Calculated properties

HSEsol run on rhombohedral Mg2IrCuO6 [R3, No. 146], Ni_Cu, 1 in 4 (remark: doubtful: the cells may be in different spin or electronic states, so their differences needn't come from the stated change) finished: density of states within about 0.4 eV of the Fermi level = 0.011 states/eV per atom